Simulation summary

## Al2Si2O7 in Pmn21
HSE06 results
conventional cell volume (Z = 2): 333.7 Å³

## ordered GaSe0.5S0.5 in P-3m1
PET-OMAD-S+D3(BJ) (machine-learned potential) results
conventional cell volume: 172.4 Å³
number of atoms in the cell: 8

## TcSbAs23Te23Se24 in P1
r2SCAN+rVV10 results
conventional cell volume (Z = 1): 2067 Å³

## layered hexagonal AlN in P63/mmc
PBEsol results
conventional cell volume (Z = 2): 39.38 Å³

## Ga3Sc5N7P in P3m1
SG4 results
conventional cell volume (16 atoms): 224.4 Å³
volume per atom: 14.03 Å³

## AuGeTe2 in Pmm2
r2SCAN+rVV10 results
conventional cell volume (Z = 1): 98.00 Å³

## Co3NiN in Pm-3m
r2SCAN results
conventional cell volume: 50.70 Å³
number of formula units Z: 1

## Sc3Te2Se2 in C2/m
r2SCAN+rVV10 results
conventional cell volume: 350.6 Å³
number of atoms in the cell: 14

## Ti2NbAl3 in P-3m1
r2SCAN results
conventional cell volume: 98.07 Å³
number of atoms in the cell: 6
volume per atom: 16.35 Å³

## ScGa5B2N8 in P3m1
PBEsol results
conventional cell volume: 165.9 Å³
number of formula units Z: 1

## In3AlB2N6 in Cm
PBEsol results
conventional cell volume: 264.3 Å³
number of formula units Z: 2
volume per atom: 11.01 Å³

## Ti2Pt2SnSi in P-4m2
HSE06 results
conventional cell volume: 108.4 Å³
number of formula units Z: 1

## LaRhF6 in R-3
AM05 results
remark: doubtful: it relaxed to a cell whose proportions differ from the given one's by over 8%
conventional cell volume (hexagonal axes): 364.7 Å³
number of atoms in the cell: 24

## K2MnCl4Br2 in I4/mmm
r2SCAN results
conventional cell volume: 487.4 Å³
number of formula units Z: 2

## altaite (PbTe)
PW91 results
conventional cell volume: 280.4 Å³
number of atoms in the cell: 8
volume per atom: 35.06 Å³

## TiTaH3 in Cmmm
r2SCAN results
conventional cell volume: 169.8 Å³
number of formula units Z: 4